Calculated properties

DFT-PBEsol predicts that HfPtSi in Imm2 has a lowest Γ-point phonon frequency excluding acoustic modes (imaginary reported as negative) of 91.32 cm⁻¹, a directionally averaged linear coefficient of thermal expansion (CTE) at 300 K of 8.430 10⁻⁶/K, a Grüneisen parameter at 300 K of 2.053, a heat capacity Cp at 300 K of 70.98 J/(mol K) and an entropy (298.15 K) of 102.57 J/(mol K).
DFT-PBEsol gives indium arsenate (InAsO4) in I4₁/a a lowest Γ-point phonon frequency excluding acoustic modes (imaginary reported as negative) of 119.5 cm⁻¹, an ε∞ (isotropic average) of 4.832, a directionally averaged linear coefficient of thermal expansion (CTE) at 300 K of 8.289 10⁻⁶/K, a Grüneisen parameter at 300 K of 1.323, a heat capacity Cp at 300 K of 111.90 J/(mol K) and an entropy (298.15 K) of 111.00 J/(mol K). As measured, InAsO4 (phase not stated) has a heat capacity of 119.32 J/(mol K) (298 K).
DFT-PBEsol gives Mo3Rh in Pm-3n a lowest Γ-point phonon frequency excluding acoustic modes (imaginary reported as negative) of 102.9 cm⁻¹, a directionally averaged linear coefficient of thermal expansion (CTE) at 300 K of 7.038 10⁻⁶/K, a Grüneisen parameter at 300 K of 2.225, a heat capacity Cp at 300 K of 99.28 J/(mol K) and an entropy (298.15 K) of 138.48 J/(mol K).
DFT-PBEsol gives TiTaNb₂ in F4̄3m a lowest Γ-point phonon frequency excluding acoustic modes (imaginary reported as negative) of 98.56 cm⁻¹, a directionally averaged linear coefficient of thermal expansion (CTE) at 300 K of 8.245 10⁻⁶/K, a Grüneisen parameter at 300 K of 1.746, a heat capacity Cp at 300 K of 101.72 J/(mol K) and an entropy (298.15 K) of 154.20 J/(mol K).
DFT-PBEsol predicts that Be₂SbN₃ in Cmc2₁ has a lowest Γ-point phonon frequency excluding acoustic modes (imaginary reported as negative) of 138.2 cm⁻¹, an ε∞ (isotropic average) of 6.442, a directionally averaged linear coefficient of thermal expansion (CTE) at 300 K of 4.647 10⁻⁶/K, a Grüneisen parameter at 300 K of 0.920, a heat capacity Cp at 300 K of 90.90 J/(mol K) and an entropy (298.15 K) of 66.60 J/(mol K).
PET-OMAD-S (machine-learned potential) predicts that RhPTe in P2₁3 has a lowest Γ-point phonon frequency excluding acoustic modes (imaginary reported as negative) of 103.4 cm⁻¹, a directionally averaged linear coefficient of thermal expansion (CTE) at 300 K of 7.117 10⁻⁶/K, a Grüneisen parameter at 300 K of 1.432, a heat capacity Cp at 300 K of 68.40 J/(mol K) and an entropy (298.15 K) of 83.13 J/(mol K).
DFT-PBEsol gives Sc₆Ga₂C in Fm3̄m a lowest Γ-point phonon frequency excluding acoustic modes (imaginary reported as negative) of 73.98 cm⁻¹, a directionally averaged linear coefficient of thermal expansion (CTE) at 300 K of 11.01 10⁻⁶/K, a Grüneisen parameter at 300 K of 1.327, a heat capacity Cp at 300 K of 208.08 J/(mol K) and an entropy (298.15 K) of 264.60 J/(mol K).
PET-OMAD-S (machine-learned potential) gives CuAl₄ in I4/mmm a lowest Γ-point phonon frequency excluding acoustic modes (imaginary reported as negative) of 80.33 cm⁻¹, a directionally averaged linear coefficient of thermal expansion (CTE) at 300 K of 14.67 10⁻⁶/K, a Grüneisen parameter at 300 K of 1.437, a heat capacity Cp at 300 K of 116.90 J/(mol K) and an entropy (298.15 K) of 144.35 J/(mol K).
PET-OMAD-S (machine-learned potential) predicts that barium zinc tungstate (Ba2ZnWO6) in Fm3̄m has a lowest Γ-point phonon frequency excluding acoustic modes (imaginary reported as negative) of 104.4 cm⁻¹, a directionally averaged linear coefficient of thermal expansion (CTE) at 300 K of 11.50 10⁻⁶/K, a Grüneisen parameter at 300 K of 1.811, a heat capacity Cp at 300 K of 210.2 J/(mol K) and an entropy (298.15 K) of 250.5 J/(mol K).
PET-OMAD-S (machine-learned potential) gives CuPt₃ in Pmmm a lowest Γ-point phonon frequency excluding acoustic modes (imaginary reported as negative) of 77.47 cm⁻¹, a directionally averaged linear coefficient of thermal expansion (CTE) at 300 K of 8.708 10⁻⁶/K, a Grüneisen parameter at 300 K of 2.218, a heat capacity Cp at 300 K of 97.92 J/(mol K) and an entropy (298.15 K) of 155.44 J/(mol K).
DFT-PBEsol predicts that HfPdSi in Pnma has a lowest Γ-point phonon frequency excluding acoustic modes (imaginary reported as negative) of 104.5 cm⁻¹, a directionally averaged linear coefficient of thermal expansion (CTE) at 300 K of 7.919 10⁻⁶/K, a Grüneisen parameter at 300 K of 1.849, a heat capacity Cp at 300 K of 68.82 J/(mol K) and an entropy (298.15 K) of 89.31 J/(mol K).
DFT-r2SCAN gives CaAg₂In in Fm3̄m a lowest Γ-point phonon frequency excluding acoustic modes (imaginary reported as negative) of 67.52 cm⁻¹, a directionally averaged linear coefficient of thermal expansion (CTE) at 300 K of 29.10 10⁻⁶/K, a Grüneisen parameter at 300 K of 2.819, a heat capacity Cp at 300 K of 105.64 J/(mol K) and an entropy (298.15 K) of 192.28 J/(mol K).